CaLa₃Ir₂ (space group No. 72) was studied in DFT-r2SCAN, where its average atomic basin volume of calcium from Bader analysis equals 19.1 Å³, its average atomic basin volume of lanthanum from Bader analysis equals 26.5 Å³ and its average atomic basin volume of iridium from Bader analysis equals 40.8 Å³.

A (010)-oriented surface of ordered Hf₀.₂Zr₀.₄Ti₀.₄N (space group No. 71) (8.9 Å thick film) was studied in DFT-r2SCAN, where its average nearest-neighbor distance equals 2.138 Å, its extent of the slab's atomic coordinates along the surface normal equals 6.851 Å and its minimum interatomic distance equals 2.046 Å.